Calculations on the Pd-Ag-Au compound Pd2AgAu9 [P4/mmm, #123] with r2SCAN yield a Pd 4d projected DOS at the Fermi level (states/eV per Pd atom) of 0.26, an Ag 4d projected DOS at the Fermi level (states/eV per Ag atom) of 0.036 and an Au 5d projected DOS at the Fermi level (states/eV per Au atom) of 0.14.

Calculations on BaSrIrCu [R3m] with r2SCAN+rVV10 yield a Ba 5d projected DOS at the Fermi level (states/eV per Ba atom) of 0.27, a Sr 4d projected DOS at the Fermi level (states/eV per Sr atom) of 0.22, an Ir 5d projected DOS at the Fermi level (states/eV per Ir atom) of 0.46 and a Cu 3d projected DOS at the Fermi level (states/eV per Cu atom) of 0.24.

With r2SCAN, we obtain for the Mg-Zr-Pd compound Mg3ZrPd12 [P4/mmm, #123] a Zr 4d projected DOS at the Fermi level (states/eV per Zr atom) of 0.59 and a Pd 4d projected DOS at the Fermi level (states/eV per Pd atom) of 0.78.

With r2SCAN, we obtain for Ca2Sc2Sn2O (calcium scandium tin oxide) [I4/mmm, #139] a Ca 3d projected DOS at the Fermi level (states/eV per Ca atom) of 0.023, a Sc 3d projected DOS at the Fermi level (states/eV per Sc atom) of 0.18, a Sn 5s projected DOS at the Fermi level (states/eV per Sn atom) of 0.005, a Sn 5p projected DOS at the Fermi level (states/eV per Sn atom) of 0.11 and an O 2p projected DOS at the Fermi level (states/eV per O atom) of 0.016.

Calculations on Y5CuGa4 [P4/mmm] with r2SCAN yield an Y 4d projected DOS at the Fermi level (states/eV per Y atom) of 0.77, a Cu 3d projected DOS at the Fermi level (states/eV per Cu atom) of 0.24, a Ga 4s projected DOS at the Fermi level (states/eV per Ga atom) of 0.045 and a Ga 4p projected DOS at the Fermi level (states/eV per Ga atom) of 0.30.

Calculations on the Y-Pt-Au compound Y5PtAu2 [Pbam, #55] with r2SCAN yield an Y 4d projected DOS at the Fermi level (states/eV per Y atom) of 0.98, a Pt 5d projected DOS at the Fermi level (states/eV per Pt atom) of 0.081 and an Au 5d projected DOS at the Fermi level (states/eV per Au atom) of 0.078.

Calculations on the Ba-Pd-In compound BaPdIn2 [Cmcm, #63] with r2SCAN yield a Ba 5d projected DOS at the Fermi level (states/eV per Ba atom) of 0.38, a Pd 4d projected DOS at the Fermi level (states/eV per Pd atom) of 0.17, an In 5s projected DOS at the Fermi level (states/eV per In atom) of 0.058 and an In 5p projected DOS at the Fermi level (states/eV per In atom) of 0.47.

Calculations on the Ta-Mo-Fe compound TaMoFe4 [F-43m, #216] with r2SCAN yield a Ta 5d projected DOS at the Fermi level (states/eV per Ta atom) of 0.43, a Mo 4d projected DOS at the Fermi level (states/eV per Mo atom) of 0.77 and a Fe 3d projected DOS at the Fermi level (states/eV per Fe atom) of 0.47.

With r2SCAN, we obtain for the Pt-Cu-Ga compound Pt5Cu4Ga [P4/mmm, #123] a Pt 5d projected DOS at the Fermi level (states/eV per Pt atom) of 0.49, a Cu 3d projected DOS at the Fermi level (states/eV per Cu atom) of 0.29, a Ga 4s projected DOS at the Fermi level (states/eV per Ga atom) of 0.027 and a Ga 4p projected DOS at the Fermi level (states/eV per Ga atom) of 0.18.

Calculations on the La-Cu-Ag compound LaCu9Ag2 [R-3m, #166] with r2SCAN yield a La 5d projected DOS at the Fermi level (states/eV per La atom) of 0.89, a La 4f projected DOS at the Fermi level (states/eV per La atom) of 0.10, a Cu 3d projected DOS at the Fermi level (states/eV per Cu atom) of 0.11 and an Ag 4d projected DOS at the Fermi level (states/eV per Ag atom) of 0.033.

Calculations on the Ce-Fe-Bi compound Ce4FeBi2 [I4/mmm, #139] with r2SCAN+rVV10 yield a Ce 5d projected DOS at the Fermi level (states/eV per Ce atom) of 0.58, a Ce 4f projected DOS at the Fermi level (states/eV per Ce atom) of 0.71, a Fe 3d projected DOS at the Fermi level (states/eV per Fe atom) of 0.12, a Bi 6s projected DOS at the Fermi level (states/eV per Bi atom) of 0.003 and a Bi 6p projected DOS at the Fermi level (states/eV per Bi atom) of 0.047.

Calculations on the Ba-Cd compound BaCd11 [I41/amd, #141] with r2SCAN yield a Ba 5d projected DOS at the Fermi level (states/eV per Ba atom) of 0.52 and a Cd 4d projected DOS at the Fermi level (states/eV per Cd atom) of 0.003.

Calculations on the La-Ru-Bi compound La6RuBi2 [P-62m, #189] with r2SCAN+rVV10 yield a La 5d projected DOS at the Fermi level (states/eV per La atom) of 0.80, a La 4f projected DOS at the Fermi level (states/eV per La atom) of 0.071, a Ru 4d projected DOS at the Fermi level (states/eV per Ru atom) of 0.43, a Bi 6s projected DOS at the Fermi level (states/eV per Bi atom) of 0.015 and a Bi 6p projected DOS at the Fermi level (states/eV per Bi atom) of 0.10.

With r2SCAN, we obtain for the V-Al-Sn compound V4AlSn [P4/mmm, #123] a V 3d projected DOS at the Fermi level (states/eV per V atom) of 1.25, an Al 3p projected DOS at the Fermi level (states/eV per Al atom) of 0.10, a Sn 5s projected DOS at the Fermi level (states/eV per Sn atom) of 0.055 and a Sn 5p projected DOS at the Fermi level (states/eV per Sn atom) of 0.085.

Calculations on CaNiRuAs2 (calcium nickel ruthenium arsenide) [I-4m2, #119] with r2SCAN yield a Ca 3d projected DOS at the Fermi level (states/eV per Ca atom) of 0.34, a Ni 3d projected DOS at the Fermi level (states/eV per Ni atom) of 0.64, a Ru 4d projected DOS at the Fermi level (states/eV per Ru atom) of 0.92, an As 4s projected DOS at the Fermi level (states/eV per As atom) of 0.027 and an As 4p projected DOS at the Fermi level (states/eV per As atom) of 0.36.

With r2SCAN+rVV10, we obtain for GeTe3 [Pmm2, #25] a Ge 4s projected DOS at the Fermi level (states/eV per Ge atom) of 0.029, a Ge 4p projected DOS at the Fermi level (states/eV per Ge atom) of 0.15, a Te 5s projected DOS at the Fermi level (states/eV per Te atom) of 0.026 and a Te 5p projected DOS at the Fermi level (states/eV per Te atom) of 0.37.